Ba2Pt4CuSn3 (P-4m2, no. 115); r2SCAN; formation enthalpy -0.73 eV per atom
PbP7 (P2_1/c, no. 14); r2SCAN + spin-orbit coupling (remark: The undoped crystal's own electrons and holes change the coefficient by 10 μV/K or more up to 10¹⁸ per cm³ at 900 K, and the second set's often at heavier doping and lower temperature too. Those values hang on the gap, and on giving electrons and holes the same relaxation time. r2SCAN usually makes a gap too narrow. HSE06 gives these bands a gap of 1.21 eV); Seebeck coefficient S of the undoped material at 600 K 321 μV/K; Seebeck coefficient S of the undoped material at 900 K 280 μV/K
KInP2S7 (C2, no. 5); r2SCAN+rVV10; E_hull 0.0 meV per atom; atomization energy per atom 3.57 eV per atom; mass density 2.70 g/cm³; vs measured: KInP2S7 (phase not stated): density = 2.686 g/cm³ (single crystal, calculated from X-ray cell)
HfTiCu4 (Cmmm, no. 65); r2SCAN; largest on-site spin moment (sphere-integrated) 0.68 Bohr magnetons